r²SCAN+rVV10 gives monoclinic Cu₂SiS₃(010) grown on tetragonal tribarium silicate (112) a work of separation of 0.93 J/m², a shortest distance across of 1.62 Å and an interface dipole of 2.21 eV. DFT-r2SCAN predicts that phosphorus replacing nitrogen paired with germanium replacing gallium (P_N–Ge_Ga) in wurtzite GaN (P6₃mc, hexagonal) has a lowest energy found relative to the nearest pair (charge +1, 3.23 Å apart) of 0.27 eV, a lowest energy found relative to the nearest pair (charge +1, 3.73 Å apart) of 0.19 eV, a lowest energy found relative to the nearest pair (charge +1, 3.74 Å apart) of 0.16 eV and a lowest energy found relative to the nearest pair (charge +1, 4.54 Å apart) of 0.12 eV.